[DFT-r2SCAN] Mo2As3 (C2/m, No. 12): avg. Bader vol. (Mo) = 14.6 Å3, avg. Bader vol. (As) = 19.4 Å3
[DFT-r2SCAN] Ga4CuRhSc2 (Amm2, No. 38): plasma frequency along the a axis = 3.1 eV, plasma frequency along the b axis = 4.8 eV, Drude plasma energy ħω_p in the c direction = 3.5 eV
[r2SCAN+rVV10 with HSE06 band edges] Al2Sr3As4 (C2/c, No. 15), interstitial As, in the growth environment that most promotes this defect: formation energy (charge +1, Fermi level at VBM) = 0.94 eV, formation energy (charge -2, Fermi level at VBM) = 4.71 eV, formation energy (charge -3, Fermi level at VBM) = 6.72 eV
[DFT-r2SCAN] BaSi7P10 (P1, No. 1) (remark: signs depend on the cell's orientation): SHG tensor component d14 = -23.4 pm/V, SHG tensor component d22 = -20.6 pm/V, SHG tensor component d13 = 12.3 pm/V, SHG tensor component d16 = -0.80 pm/V
[r2SCAN+U+rVV10] C4H8MnN2O6 (C2/c, No. 15) (remark: without LO-TO splitting): top zone-centre optical mode = 3341 cm^-1
[r2SCAN+rVV10 with HSE06 band edges] ZnCdTe2 (Cm, No. 8), H interstitial, in the growth environment that most promotes this defect: formation energy (charge +1, Fermi level at VBM) = 1.26 eV, formation energy (charge -1, Fermi level at VBM) = 2.92 eV
[DFT-r2SCAN] Sc4C2BiAs (P-6m2, No. 187): V_zz at the As nucleus = -12.9 ×10²¹ V/m², (V_xx − V_yy)/V_zz at the As site = 0.00, size of the As NMR quadrupolar coupling C_Q = 96.9 MHz, highest NQR transition frequency for As = 48.4 MHz
[DFT-r2SCAN] Au3NaCs2F12 (R-3, No. 148): hole eff. mass (ab plane) = 4.7 m₀, m_h* along c = 28 m₀
[r2SCAN+U] Nb4MnO12 (P1, No. 1): ⟨q_Bader⟩(Mn) = 2.00 e, ⟨q_Bader⟩(Nb) = 2.88 e, ⟨q_Bader⟩(O) = -1.13 e
[DFT-r2SCAN] NiLuSi2 (Cmcm, No. 63): V_zz at the Lu nucleus = 10.5 ×10²¹ V/m², (V_xx − V_yy)/V_zz at the Lu site = 0.17, size of the Lu NMR quadrupolar coupling C_Q = 888 MHz, highest NQR transition frequency for Lu = 190 MHz, V_zz at the Ni nucleus = 0.29 ×10²¹ V/m², (V_xx − V_yy)/V_zz at the Ni site = 0.47
[DFT-r2SCAN] NaPrTiO4 (P4/nmm), (101) surface, ending in O over Pr, from the bulk band edges (remark: 4f levels left out): surface ionization energy = 5.22 eV
[DFT-r2SCAN] AgY3O6 (P-1, No. 2): electron effective mass m_e* (11° off the b-axis) = 1.0 m₀, electron effective mass along a direction 6° from [10−1] = 2.3 m₀, m_n* at 24° to the bc-plane normal = 5.9 m₀